DFT results

Ba3Sn5 [Cmcm]
functional: DFT (r2SCAN)
elastic constant (C11): 57.3 GPa
elastic constant (C12): 19.4 GPa
elastic constant (C13): 17.6 GPa
elastic constant (C22): 55.1 GPa
elastic constant (C23): 17.6 GPa
elastic constant (C33): 70.0 GPa